Calculated properties

orthorhombic CdSnAsP [I2₁2₁2₁], substitutional C impurity at the P site | HSE | (0/-1) defect level above the top of the valence band: 0.03 eV | (0/-1) defect level below the bottom of the conduction band: 0.72 eV
Cs2In2(Te4O10)(TeO3)2 [P-1] | r²SCAN | 5s-projected electron count per Te site in the occupied bands: 1.3 | occupied Te 5s band centre relative to the VBM: -7.99 eV | 5p-projected electron count per Te site in the occupied bands: 1.9 | occupied Te 5p band centre relative to the VBM: -3.94 eV | 2p-projected electron count per O site in the occupied bands: 5.0 | occupied O 2p band centre relative to the VBM: -2.28 eV